Simulation summary

| Formula | Space group | Theory | Result |
|---|---|---|---|
| CuHfSn | No. 186 | r2SCAN | cell volume V (Z = 2) 110.1 Å³ |
| LiPF6 | No. 148 | PBEsol | cell volume V (hexagonal axes) 265.1 Å³; number of formula units Z 3 |
| Pd2GeSi | No. 11 | SevenNet-l3i5 (machine-learned potential) | cell volume V (8 atoms) 127.7 Å³ |
| CaPtNiGa2 | I-4m2 | MS-PBEl | cell volume V 175.8 Å³; number of formula units Z 2 |
| NiNbO4 | No. 109 | r2SCAN | cell volume V 254.4 Å³; number of formula units Z 4; volume per atom 10.60 Å³ |
| TaW2Cr | Imm2 | AM05 | cell volume V (8 atoms) 120.4 Å³ |
| LiMgIn2 | No. 139 | r2SCAN | cell volume V (8 atoms) 171.1 Å³ |
| ThCr2Si2-type PrCo2Si2 | - | PBE | cell volume V (10 atoms) 153.0 Å³ |
| TiS | R-3m | PBE | cell volume V (hexagonal axes) 274.3 Å³; number of formula units Z 9 |
| Ra2AlSeBr5 | Cc | r²SCAN+rVV10 | cell volume V 1264 Å³; number of formula units Z 4; volume per atom 35.10 Å³ |
| Hg2AsF | P-6m2 | PET-MAD-S 1.6 (machine-learned potential) | cell volume V 93.50 Å³; number of atoms in the cell 4; volume per atom 23.37 Å³ |
| Kr | No. 166 | HSE06+D3 | cell volume V (hexagonal axes) 501.8 Å³; number of atoms in the cell 9 |
| LaYGaSi | No. 216 | LDA | cell volume V 364.7 Å³; number of atoms in the cell 16 |
| AuInSn | No. 46 | HSE06 | cell volume V (Z = 4) 274.1 Å³ |
| zero-dimensional perovskite Cs4PbBr6 | - | r2SCAN | cell volume V (hexagonal axes) 2900 Å³; number of atoms in the cell 66 |
| BiPTe2I2 | Pm | r²SCAN+D3(BJ) | cell volume V 211.5 Å³; number of formula units Z 1 |